First-principles data

| Crystal | Space group | System | Method | Remark | Average electronic part of the relative permittivity | Mean long-wavelength refractive index |
|---|---|---|---|---|---|---|
| MgCu2SiSe4 | Pmn21 | -1.2% uniaxial strain along [010] | DFT (PBEsol) | doubtful | 8.396 | 2.897 |